[r2SCAN] AgLi2SbS4 (I-4, No. 82): average phonon frequency of the Li atoms = 311 cm^-1, average phonon frequency of the Ag atoms = 68 cm^-1, average phonon frequency of the Sb atoms = 156 cm^-1, average phonon frequency of the S atoms = 226 cm^-1
[r2SCAN] Au2Ti5C3 (R-3m, No. 166): Ti 3d contribution to N(EF) in states per eV per Ti atom = 1.02, Au 5d contribution to N(EF) in states per eV per Au atom = 0.10, C 2p contribution to N(EF) in states per eV per C atom = 0.10